Computed values

Within r²SCAN, tetragonal Bi2CdO2Se2 [P4_2/nmc] is found to have a bismuth electric field gradient (V_zz) of -10.7 ×10²¹ V/m², a Bi quadrupolar asymmetry parameter η_Q of 0.42, a magnitude of the Bi quadrupole coupling constant of 109 MHz, a highest nuclear quadrupole resonance frequency of bismuth of 17.9 MHz, a cadmium electric field gradient (V_zz) of -5.35 ×10²¹ V/m² and a Cd quadrupolar asymmetry parameter η_Q of 0.00. Within r²SCAN, tetragonal Tb5Au2Bi [I4/mcm] is found to have a bismuth electric field gradient (V_zz) of -13.7 ×10²¹ V/m², a Bi quadrupolar asymmetry parameter η_Q of 0.00, a magnitude of the Bi quadrupole coupling constant of 140 MHz and a highest nuclear quadrupole resonance frequency of bismuth of 23.4 MHz. Within r²SCAN+U, Zn3Fe2O7 [Cmc21] is found to have an electron DOS effective mass of 7.0 m0, a conduction band effective density of states N_c at 300 K of 4.7e+20 cm^-3, a CB1–CB2 separation within the CBM spin channel of 0.07 eV, a hole eff. mass of 2.7 m0, a density of states effective mass of holes of 3.8 m0 and a VB effective density of states at 300 K of 1.9e+20 cm^-3. orthorhombic Y2CoIrGa [Imm2] was studied in r²SCAN, where its plasma energy equals 3.36 eV, its Fermi-surface rms average of v_F equals 3.93 ×10⁵ m/s, its interconnect figure of merit ρλ equals 19.3 ×10⁻¹⁶ Ω m², its smallest principal plasma frequency equals 2.50 eV, its Drude plasma energy (maximum over directions) equals 4.33 eV and its ρλ along the most favorable axis equals 13.6 ×10⁻¹⁶ Ω m². Within r²SCAN+rVV10, monoclinic La4PdSe2S [P2/m] is found to have a position of the reflectivity dip of 480 nm and a reflectance at the dip of 22 %. Within r²SCAN, a monoclinic La2N2Se(001) slab [C2/c] (N-terminated, with La beneath, from the bulk band edges) is found to have a surface IP of 3.79 eV. Within r²SCAN+U, rhombohedral CoCO3 (cobalt carbonate) [R-3c] (at 600 K) is found to have an a-axis κ_ph within one 100 nm crystallite of 4.4 W/m-K, an intragranular κ_lat along the b axis (grain size 100 nm) of 4.4 W/m-K and a phonon thermal conductivity in the c direction inside one 100 nm grain of 4.1 W/m-K. Within r²SCAN, Mn2B3 [Cmcm] is found to have an average Bader volume of Mn of 8.8 Å3 and an average Bader volume of B of 7.8 Å3. Within r²SCAN+rVV10, orthorhombic Ba3YTe4 [Cmmm] is found to have a free-carrier plasma energy without interband screening of 2.82 eV, a minimum unscreened plasma energy over polarizations of 2.71 eV, a ħω of the lowest plasmon of 1.15 eV, a threshold photon energy ħω_ib for interband absorption of 0.54 eV, a width of the transparent region above the plasmon frequency of 1.53 eV and an α_s (opaque sample) of 75 %. Within r²SCAN, tetragonal SrCu2As2 [I4/mmm] is found to have a strontium 4d density of states at the Fermi energy per eV per strontium atom of 0.20, a copper 3d density of states at the Fermi energy per eV per copper atom of 0.14, an arsenic 4s density of states at the Fermi energy per eV per arsenic atom of 0.039 and an arsenic 4p density of states at the Fermi energy per eV per arsenic atom of 0.48. Within r²SCAN+rVV10, strontium selenide (100) [Fm-3m] on top of InGaAs2(100) [P-4m2] [zincblende (110)] is found to have an ideal work of separation of 0.390 J m⁻², a shortest nearest-neighbour distance across the interface of 2.80 Å and an interface dipole Δ of -1.11 eV. Within r²SCAN, tetragonal Hf2Ru5GaB2 [P4/mbm] is found to have an optical absorption per unit volume of a small spherical particle in water between 400 and 700 nm of 8.9 μm²/μm³ and an optical absorption per unit volume of a small spherical particle in water between 700 and 1350 nm of 6.5 μm²/μm³.